Simulation summary

ZrNI on WSe2 by r²SCAN+rVV10 with HSE06 band edges (remark: this method failed a lab check: barrier for holes) → VBM of the bottom layer relative to the top layer 0.154 eV
Mo0.75W0.25S2 on PtSe2 by r²SCAN+rVV10 with HSE06 band edges (remark: this method failed a lab check: barrier for holes) → VBM of the bottom layer relative to the top layer 0.253 eV
WSeTe/SnS bilayer by r²SCAN+rVV10 with HSE06 band edges (remark: this method failed a lab check: barrier for holes) → VBM of the bottom layer relative to the top layer -0.383 eV